DFT results

| Crystal | Symmetry | Method | Calculated band gap [eV] |
|---|---|---|---|
| tetragonal MnAlSi | I4mm, No. 107 | DFT-HSE06 | 2.0 |